First-principles data

LiNO₂ in Imm2
functional: HSE06
atomic volume: 10 Å³ per atom

NiGa2O4 in Imma, at 300 K
functional: r2SCAN+U
cubic force at classical thermal amplitudes (% of harmonic): 16
percentage contribution of four-phonon processes to the scattering of heat-carrying phonons: 3
tunnelling contribution as a percentage of thermal conductivity: 1

Ho3Au3Sb4 in I-43d
functional: HSE06
remark: 4f levels left out
theoretical energy band gap: 1.0 eV

Nb7Cu in P4/mmm, on the lattice of Nb7Au
functional: r2SCAN
lowest zone-centre optic mode frequency (negative when imaginary): 81.87 cm^-1

Sc₄Pd₂Ag in R3̄m
functional: r2SCAN
plasma frequency ωp: 3.49 eV
Fermi velocity vF (rms): 3.56 ×10⁵ m/s
ρ0λ product: 15.1 ×10⁻¹⁶ Ω m²
ωp,min: 3.40 eV
largest principal value of ωp: 3.68 eV
product of resistivity and electron mean free path along the most favourable axis: 13.3 ×10⁻¹⁶ Ω m²

Ni2B in I4/mcm, neutral B vacancy, B-rich
functional: r2SCAN
ΔEf without atomic relaxation: 1.42 eV
total magnetic moment change ΔM: 0.0 μ_B

Mg₆Ir₄ZnCdSi₄ in Cm
functional: MACE-MPA-0 (machine-learned potential)
isotropic aggregate VS: 2.823 km/s
Debye temperature derived from elastic moduli: 367.8 K

amorphous Si-C-H (26 at.% C and 8 at.% H, balance Si, 2.214 g/cm3)
functional: r2SCAN with HSE06's shift
remark: a learned potential made the glass; this method failed a lab check: refractive index
real part of the refractive index at 633 nm: 3.516

platinum diselenide in R3̄m
functional: r2SCAN+rVV10
lattice vibrational free energy at 50 K: 30 meV/atom
lattice vibrational free energy at 100 K: 26 meV/atom
lattice vibrational free energy at 200 K: 7 meV/atom
lattice vibrational free energy at 298 K: -23 meV/atom
lattice vibrational free energy at 600 K: -158 meV/atom
lattice vibrational free energy at 1000 K: -396 meV/atom

Cu₂CdGeSeS₃ in Cm
functional: r2SCAN shifted to the HSE06 gap
long-wavelength refractive index: 2.76
ε∞: 7.64
index of refraction n for 589 nm light: 3.07
optical birefringence (λ → ∞): 0.134
Δn(589 nm): 0.149
lowest photon energy with direct absorption coefficient α_dir ≥ 1 μm⁻¹: 1.44 eV

LaPd₄Ga₂Al in R3̄m
functional: r2SCAN
shear elastic modulus: 38.8 GPa
Young's modulus of elasticity: 104 GPa
ν: 0.35
theoretical density: 8.59 g/cm^3
bulk modulus: 112 GPa
universal anisotropy factor AU: 0.18

La₂Ru₃Ge in R3̄m
functional: r2SCAN
interband ε2 at 3 eV: 19
interband ε2 at 5 eV: 9.7